Simulation summary

Q: What does DFT-r2SCAN give for Sn in I4/mmm?
A: The bulk modulus is 39 GPa.
In the lab, Sn (I41/amd) shows a bulk modulus of 54.2 GPa.